DFT results

Compound  Symmetry  Method  Formation energy [eV per atom]  experimental value
rock-salt MgSe  Fm-3m  r2SCAN+rVV10  -1.47  formation enthalpy -272 kJ/mol (NaCl type (B1), 298 K)